Crystal  Space group  Theory  Remark  Result
KYTe2  R-3m  HSE06 + SOC  -  undoped Seebeck coefficient α at 900 K (scattering rate ∝ DOS) 573 μV/K
BiCuSnS4  Imma  r2SCAN + SOC  The undoped crystal's own electrons and holes change the coefficient by 10 μV/K or more up to 10²⁰ per cm³ at 300 K, up to 10²⁰ at 600 K and up to 10²¹ at 900 K, and the second set's often at heavier doping and lower temperature too. Those values, of which some even have their sign reversed, hang on the overlap, and on giving electrons and holes the same relaxation time. r2SCAN can close a real gap. HSE06 gives these bands a gap of 0.29 eV  undoped Seebeck coefficient α at room temperature (scattering rate ∝ DOS) -74 μV/K; undoped Seebeck coefficient α at 600 K (scattering rate ∝ DOS) -56 μV/K; undoped Seebeck coefficient α at 900 K (scattering rate ∝ DOS) -66 μV/K